* SnAuCu (I4/mmm): r²SCAN volume of the unit cell (12 atoms) 216.7 Å³, volume per atom 18.06 Å³
* PtAsP (P213): r²SCAN cell volume V 201.8 Å³, number of formula units Z 4
* InAl2PAs2 (Imm2): PET-OMAD-S (machine-learned potential) unit cell volume (12 atoms) 283.4 Å³
* Sn2CaSrTeS3 (Pm): PET-OMat-S (machine-learned potential) unit-cell volume 231.8 Å³, number of formula units Z 1
* Ag2CuAu9 (Cmmm): HSE06 cell volume V (24 atoms) 411.3 Å³
* ZrSi2 (P21/m): PBEsol cell volume 97.85 Å³, number of formula units Z 2
* Cd2CsSe3 (P21): r2SCAN+rVV10 unit cell volume 774.2 Å³, number of formula units Z 4
* VP4 (C2/c): HISS conventional cell volume (20 atoms) 304.7 Å³
* Cs2PoI6 (I4/m): BLYP+D3 (remark: doubtful) cell volume (18 atoms) 906.5 Å³
* ZnCdYLa (P4mm): HSE06 cell volume V 106.8 Å³, number of formula units Z 1
* Sn3Y4Si5 (C2): HISS cell volume V 546.0 Å³, number of formula units Z 2
* Ta3CN2 (P-62m): r2SCAN+D3(BJ)-ATM cell volume V 65.48 Å³, number of atoms in the cell 6, volume per atom 10.91 Å³
* KBeB3N4 (P1): r²SCAN conventional cell volume (Z = 1) 121.7 Å³
* Ga5Sm3PbO14 (P3): r²SCAN unit cell volume (Z = 1) 296.5 Å³, volume per atom 12.89 Å³
* Ni5PdCo (R3m): r²SCAN unit cell volume (hexagonal axes) 237.8 Å³, number of formula units Z 3
* HfNbC (Fmmm): optB88-vdW unit-cell volume (24 atoms) 334.2 Å³
* Yb2GeS4 (P21/m): r²SCAN cell volume (14 atoms) 312.8 Å³
* Sc3InAlN5 (Imm2): PET-OMat-S+D3(BJ) (machine-learned potential) unit cell volume 219.5 Å³, number of formula units Z 2
* Ga3AlPAs3 (Amm2): PET-OMAD-S (machine-learned potential) unit cell volume 353.7 Å³, number of formula units Z 2
* FeAl5 (I4/mcm): r²SCAN conventional cell volume 376.1 Å³, number of atoms in the cell 24
* Rb3SrB2O6 (P-3m1): r²SCAN unit cell volume 212.2 Å³, number of atoms in the cell 12
* MoZr2O6F2 (Cmm2): r2SCAN+rVV10 unit cell volume 287.8 Å³, number of atoms in the cell 22, volume per atom 13.08 Å³
* GeSi3C3Sn (Cm): HSE06 cell volume V (Z = 2) 220.1 Å³, volume per atom 13.76 Å³
* Ti2CN (R-3m): r²SCAN unit cell volume (hexagonal axes, 12 atoms) 117.5 Å³
* OsBa3N3 (P63/m): r²SCAN unit cell volume (Z = 2) 325.4 Å³, volume per atom 23.24 Å³
* Rh2TiV3 (P4mm): MS-B86bl unit-cell volume 83.55 Å³, number of formula units Z 1
* Y8Ge5As (I-4): r²SCAN volume of the conventional unit cell 686.3 Å³, number of formula units Z 2
* Hg4Be2TeSe5 (Cm): PBEsol unit cell volume 597.6 Å³, number of formula units Z 2, volume per atom 24.90 Å³
* W2NdLiO8 (I-4): r²SCAN volume of the conventional unit cell 312.0 Å³, number of formula units Z 2
* ThCaF6 (Fm-3m): PBE0 volume of the conventional unit cell (Z = 4) 727.0 Å³
* MnBaLiH6 (P-6m2): r²SCAN unit cell volume (Z = 1) 100.6 Å³, volume per atom 11.18 Å³
* AgCsO (Cmcm): PBEsol volume of the conventional unit cell (Z = 4) 349.9 Å³, volume per atom 29.16 Å³